Computed values

We ran PET-OMat-S (machine-learned potential) on rhombohedral ordered Mg$_{0.75}$Zn$_{0.25}$S$_{0.5}$Te$_{0.5}$ (R3m) and found that its volume of the conventional unit cell (hexagonal axes, 24 atoms) is 656.8 Å³.